{"compound": "MgZrSb", "space_group": "P4/nmm", "method": "r2SCAN", "absorption cross section per unit volume of a small sphere in water from 400 to 700 nm [μm²/μm³]": 7.7, "absorption cross section per unit volume of a small sphere in water from 700 to 1350 nm [μm²/μm³]": 2.3}
{"compound": "Mn₃CuO₈", "space_group": "R3̄m, rhombohedral", "method": "r2SCAN+U+rVV10", "absorption cross section per unit volume of a small sphere in water from 400 to 700 nm [μm²/μm³]": 7.9, "absorption cross section per unit volume of a small sphere in water from 700 to 1350 nm [μm²/μm³]": 4.4}
{"compound": "Ga₄Cu₂PdCa", "space_group": "R3̄m, rhombohedral", "method": "r2SCAN", "absorption cross section per unit volume of a small sphere in water from 400 to 700 nm [μm²/μm³]": 20, "absorption cross section per unit volume of a small sphere in water from 700 to 1350 nm [μm²/μm³]": 3.6}
{"compound": "Ga₄Pd₃La", "space_group": "P4/mmm, tetragonal", "method": "r2SCAN", "absorption cross section per unit volume of a small sphere in water from 400 to 700 nm [μm²/μm³]": 24, "absorption cross section per unit volume of a small sphere in water from 700 to 1350 nm [μm²/μm³]": 3.9}
{"compound": "GaRuCoTa", "space_group": "F4̄3m, cubic", "method": "r2SCAN", "absorption cross section per unit volume of a small sphere in water from 400 to 700 nm [μm²/μm³]": 6.4, "absorption cross section per unit volume of a small sphere in water from 700 to 1350 nm [μm²/μm³]": 3.3}
{"compound": "InZnY₄O", "space_group": "Cmcm, orthorhombic", "method": "r2SCAN", "absorption cross section per unit volume of a small sphere in water from 400 to 700 nm [μm²/μm³]": 24, "absorption cross section per unit volume of a small sphere in water from 700 to 1350 nm [μm²/μm³]": 5.5}
{"compound": "Y5Cu2Te", "space_group": "I4/mcm", "method": "r2SCAN", "absorption cross section per unit volume of a small sphere in water from 400 to 700 nm [μm²/μm³]": 24, "absorption cross section per unit volume of a small sphere in water from 700 to 1350 nm [μm²/μm³]": 6.6}
{"compound": "Au₆CuBa₂Si", "space_group": "R3̄m, rhombohedral", "method": "r2SCAN", "absorption cross section per unit volume of a small sphere in water from 400 to 700 nm [μm²/μm³]": 24, "absorption cross section per unit volume of a small sphere in water from 700 to 1350 nm [μm²/μm³]": 7.0}
{"compound": "GaIrHf₂", "space_group": "P2₁/m, monoclinic", "method": "r2SCAN", "absorption cross section per unit volume of a small sphere in water from 400 to 700 nm [μm²/μm³]": 14, "absorption cross section per unit volume of a small sphere in water from 700 to 1350 nm [μm²/μm³]": 4.9}
{"compound": "PdTi₂C", "space_group": "R3m, rhombohedral", "method": "r2SCAN", "absorption cross section per unit volume of a small sphere in water from 400 to 700 nm [μm²/μm³]": 13, "absorption cross section per unit volume of a small sphere in water from 700 to 1350 nm [μm²/μm³]": 7.0}
{"compound": "Ga₃Ni₂Ti₃", "space_group": "P6̄2m, hexagonal", "method": "r2SCAN", "absorption cross section per unit volume of a small sphere in water from 400 to 700 nm [μm²/μm³]": 13, "absorption cross section per unit volume of a small sphere in water from 700 to 1350 nm [μm²/μm³]": 3.8}
{"compound": "GaIr₂Li₆", "space_group": "R3̄m, rhombohedral", "method": "r2SCAN", "absorption cross section per unit volume of a small sphere in water from 400 to 700 nm [μm²/μm³]": 16, "absorption cross section per unit volume of a small sphere in water from 700 to 1350 nm [μm²/μm³]": 3.9}
{"compound": "AgPd₂Zr₂", "space_group": "P4/mbm, tetragonal", "method": "r2SCAN", "absorption cross section per unit volume of a small sphere in water from 400 to 700 nm [μm²/μm³]": 16, "absorption cross section per unit volume of a small sphere in water from 700 to 1350 nm [μm²/μm³]": 6.7}
{"compound": "BiIn₅Mg₂", "space_group": "Pbam, orthorhombic", "method": "r2SCAN", "absorption cross section per unit volume of a small sphere in water from 400 to 700 nm [μm²/μm³]": 5.9, "absorption cross section per unit volume of a small sphere in water from 700 to 1350 nm [μm²/μm³]": 1.3}
{"compound": "face-centered cubic Ru", "method": "r2SCAN", "absorption cross section per unit volume of a small sphere in water from 400 to 700 nm [μm²/μm³]": 5.7, "absorption cross section per unit volume of a small sphere in water from 700 to 1350 nm [μm²/μm³]": 1.8}
{"compound": "Zn₁₇Tm₂", "space_group": "R3̄m, rhombohedral", "method": "r2SCAN", "absorption cross section per unit volume of a small sphere in water from 400 to 700 nm [μm²/μm³]": 8.7, "absorption cross section per unit volume of a small sphere in water from 700 to 1350 nm [μm²/μm³]": 4.2}